DFT results

compound & symmetry & theory & result \\
\hline
monoclinic CdZn2O3 & Cm & DFT (PBEsol) & volume of the unit cell (Z = 4) 316.1 Å³ \\
rhombohedral trinickel phosphide & R3 & DFT (r2SCAN) & volume of the unit cell (hexagonal axes, Z = 12) 516.0 Å³ \\
tetragonal BaGa2Te4 & P4/nbm & DFT (PBEsol) & cell volume (Z = 2) 471.6 Å³ \\
TiCr2O6 & P-31m & DFT (r2SCAN) & volume of the conventional unit cell (Z = 1) 86.96 Å³ \\
hexagonal ScGaO3 & P6_3/mmc & PET-OMat-S+D3(BJ) (machine-learned potential) & unit cell volume 111.9 Å³; number of atoms in the cell 10; volume per atom 11.19 Å³ \\
tetragonal AgCu2InSe4 & I-42m & hybrid DFT (HSE06) & unit cell volume (16 atoms) 382.7 Å³ \\
orthorhombic Sm5Co2Al4 & Pbam & DFT (PBE) & conventional cell volume 495.7 Å³; number of formula units Z 2 \\
Mg3HgTe4 & I-42m & r2SCAN+rVV10 & unit cell volume 541.3 Å³; number of formula units Z 2 \\
Na2Co3PdO6 & C2/m & PBE+U & unit cell volume (Z = 2) 348.7 Å³ \\
orthorhombic Ca2Cu3O5 & Cmmm & DFT (r2SCAN) & cell volume 234.8 Å³; number of formula units Z 2 \\
orthorhombic GdRuO4 & Pca2_1 & DFT (r2SCAN) & volume of the unit cell (24 atoms) 314.6 Å³; volume per atom 13.11 Å³ \\
tetragonal CHN & - & vdW-DF-C09 & cell volume (6 atoms) 70.92 Å³ \\
monoclinic Ni4Sn3Sb & C2/c & DFT (PBEsol) & volume of the conventional unit cell (Z = 4) 535.3 Å³ \\
ScSbS3 & R3m & optB86b-vdW & volume of the conventional unit cell (hexagonal axes, 15 atoms) 338.4 Å³ \\
triclinic Fr2CuCr4O14·2H2O & P-1 & r2SCAN+U & volume of the unit cell 406.9 Å³; number of formula units Z 1 \\
monoclinic LaSc4InN6 & C2/m & MACE-MPA-0 (machine-learned potential) & cell volume V (Z = 2) 309.8 Å³ \\
TiTaCo3Cu & R3m & EAM (force field) & conventional cell volume (hexagonal axes) 235.3 Å³; number of atoms in the cell 18; volume per atom 13.07 Å³ \\
tetragonal yttrium tantalate & P-4m2 & PW91 & cell volume (Z = 1) 69.94 Å³ \\
orthorhombic Y7Ni2TeSe & Imm2 & MACE-MPA-0 (machine-learned potential) & unit cell volume (Z = 2) 563.4 Å³ \\
monoclinic RbLuBeF6 & P2_1/m & hybrid DFT (HSE06) & unit cell volume 247.3 Å³; number of atoms in the cell 18 \\
tetragonal ZnSnO2 & P4mm & SevenNet-l3i5+D3(BJ) (machine-learned potential) & unit cell volume (4 atoms) 65.72 Å³ \\
tetragonal Pd3Zn & P4/mmm & DFT (LDA) & unit cell volume 54.76 Å³; number of atoms in the cell 4; volume per atom 13.69 Å³ \\
monoclinic hafnium tetrachloride & P2/c & PBE+D3(BJ) & cell volume V 272.8 Å³; number of formula units Z 2 \\
tetragonal NiPtAl2 & P4/mmm & BEEF-vdW & volume of the unit cell (Z = 1) 54.58 Å³; volume per atom 13.64 Å³ \\
tetragonal BaPaO2N & P4/mbm & DFT (r2SCAN) & unit cell volume 170.9 Å³; number of formula units Z 2 \\
AgCo2BiO4 & P4/nmm & PBE+U & cell volume V 252.2 Å³; number of formula units Z 2 \\
rhombohedral Cu3NbSeS3 & R3m & DFT (r2SCAN) & unit cell volume (hexagonal axes, Z = 3) 506.9 Å³; volume per atom 21.12 Å³ \\
AgCdGaTe3 & Cm & r2SCAN+rVV10 & unit cell volume 380.0 Å³; number of atoms in the cell 12 \\
tetragonal Hf2TiSb & P4/mmm & MS1 & cell volume 81.52 Å³; number of atoms in the cell 4 \\
MgZnSSe & P2/m & DFT (PBEsol) & unit cell volume 143.4 Å³; number of formula units Z 2 \\
rhombohedral Eu3SnZnTe5 & R3m & PET-OMat-S (machine-learned potential) & unit cell volume (hexagonal axes, 30 atoms) 981.6 Å³; volume per atom 32.72 Å³ \\
B20 cobalt monosilicide & P2_13 & GFN1-xTB (tight binding) & unit-cell volume 91.88 Å³; number of atoms in the cell 8 \\